DFT results

r2SCAN meta-GGA run on orthorhombic lanthanum scandium silicide LaSc₂Si (Cmcm, no. 63) finished: volume per atom = 25.4 Å^3/atom
r2SCAN+rVV10 run on rhombohedral bismuth sulfide Bi₂S₃ (R3̄m, no. 166), 300 K finished: median group speed of heat-carrying modes in the direction of poorest heat conduction = 1.2 km/s, median relaxation time τ of the heat carriers in the most thermally resistive direction = 66 ps
HSE06+D3 run on As1 Ga1 Si1 Te1, 2D form, two monolayers stacked with a 180° twist, tellurium above arsenic finished: computed minimum vertical band gap = 1.482 eV, adhesion energy between the two layers = 0.141 J m-2
r2SCAN meta-GGA run on monoclinic intermetallic Ba₈Ag₂Al (Cm, no. 8) finished: shortest Ba–Ag bond length = 3.36 Å, shortest Ba–Al bond length = 3.45 Å
r2SCAN meta-GGA run on hexagonal O1 S1 Sr1 Zn1 (P6₃mc, no. 186) (remark: signs depend on the cell's orientation) finished: second-order non-linear optical coefficient d33 = -4.07 pm/V, second-order non-linear optical coefficient d31 = -0.15 pm/V
r2SCAN meta-GGA run on orthorhombic intermetallic CaLaCu₄ (Immm, no. 71) (remark: metallic, and in good metals electrons carry most of the heat) finished: electronic part of the thermal conductivity at 300 K derived from the electrical resistivity via the W–F law = 28 W/(m K), Pugh's ratio B/G = 3.65, longitudinal acoustic velocity = 3.86 km/s, shear wave velocity = 1.73 km/s, average speed of sound = 1.95 km/s, Debye temp. = 214 K, κ_ph,min = 0.55 W/(m K)
r2SCAN+rVV10 run on triclinic titanium vanadium telluride TiV₂Te₆ (P1̄, no. 2) finished: number of 3d electrons per titanium atom in filled states = 2.8, occupied Ti 3d band centre relative to E_F = -2.24 eV, number of 3d electrons per vanadium atom in filled states = 3.9, occupied V 3d band centre relative to E_F = -1.77 eV, number of 5s electrons per tellurium atom in filled states = 1.9, occupied Te 5s band centre relative to E_F = -11.08 eV
r2SCAN+U shifted to the HSE06 gap run on cubic Al1 Ca3 Fe1 O12 Si3 (Ia3̄, no. 206) finished: energy at which direct absorption first reaches 10 per micrometre = 4.65 eV, direct absorption coefficient at 589 nm = 0.00 per μm, theoretical maximum power conversion efficiency of a 0.5 μm thick solar cell from direct absorption = 0.0 %
r2SCAN meta-GGA run on Na2ZnGeS4 (I-4) finished: single-crystal elastic constant C11 = 76.1 GPa, single-crystal elastic constant C12 = 28.3 GPa, single-crystal elastic constant C13 = 32.8 GPa, single-crystal elastic constant C33 = 31.3 GPa, single-crystal elastic constant C44 = 22.9 GPa, single-crystal elastic constant C66 = 2.2 GPa
r2SCAN meta-GGA run on tetragonal scandium iron silicide ScFe₂Si₂ (I4/mmm, no. 139) finished: bare plasma frequency ω_pl = 4.24 eV, rms electron group velocity at E_F = 5.41 ×10⁵ m/s, electrical resistivity times electron MFP = 16.3 ×10⁻¹⁶ Ω m², minimum plasma energy ħω_p = 3.70 eV, max. plasma freq. = 5.15 eV, ρ_0λ along the best axis = 12.9 ×10⁻¹⁶ Ω m²
r2SCAN meta-GGA run on hexagonal tantalum chromium silicide TaCrSi (P6̄2m, no. 189) finished: shortest Cr–Si bond length = 2.35 Å, shortest Ta–Si bond length = 2.59 Å
r2SCAN+U run on Mn2V3F10 (C2/m) finished: energy of the lowest non-ferromagnetic order relative to the ferromagnetic state = -4 meV per magnetic atom
r2SCAN+rVV10 run on orthorhombic molybdenum oxide MoO₃ (Cmcm, no. 63), (010) face, terminated by O over Mo finished: surface energy γ = 0.20 J m-2
r2SCAN with HSE06 band edges run on film of largely disordered BaZr on a-ZrO₂ (remark: a learned potential made the glass; doubtful) finished: φ_Bp = 4.388 eV
r2SCAN meta-GGA run on Ca8In2Bi (C2/m) finished: compression modulus = 25 GPa
r2SCAN meta-GGA run on Rh2NiAl (P4/mmm) finished: d ln μ/d ln V of the magnetic moment μ = 1.47, bulk modulus B = 221 GPa